First-principles data

Calculations on YMnIn [P-62m] with r²SCAN yield a unit cell volume (9 atoms) of 212.7 Å³. Calculations on CaAg6Ge2 [P4/mmm] with HSE yield a unit cell volume (9 atoms) of 175.1 Å³. Calculations on TiV2RuN2 [Imm2] with HISS yield a cell volume of 126.2 Å³, a number of atoms in the cell of 12 and a volume per atom of 10.52 Å³. With r2SCAN+rVV10, we obtain for zeta-Ti4N3 a conventional cell volume (hexagonal axes) of 222.8 Å³, a number of atoms in the cell of 21 and a volume per atom of 10.61 Å³. With GGA-PBEsol, we obtain for Au3Ag4Ni2In3 [P3m1] a volume of the conventional unit cell (12 atoms) of 204.6 Å³. Calculations on La2Ru2Zn [Immm] with GGA-PBEsol yield a cell volume V of 206.5 Å³ and a number of atoms in the cell of 10. Calculations on aluminum telluride (Al2Te3) [Cm] with r²SCAN yield a volume of the unit cell (10 atoms) of 327.4 Å³. With r2SCAN+rVV10, we obtain for TlAgGa2Cl8 [R-3] a volume of the conventional unit cell (hexagonal axes, Z = 3) of 916.9 Å³ and a volume per atom of 25.47 Å³. With r2SCAN+rVV10, we obtain for SbAs7 [Pm] a volume of the conventional unit cell (8 atoms) of 196.2 Å³. Calculations on KCu4AsS4 [P21] with LAK yield a unit-cell volume (20 atoms) of 411.4 Å³. With r²SCAN, we obtain for Si8GeCSn6 [Cm] a cell volume V (Z = 2) of 766.8 Å³. With MACE-MPA-0 (machine-learned potential), we obtain for GaSiGe2 [P-1] a conventional cell volume of 145.4 Å³ and a number of formula units Z of 2.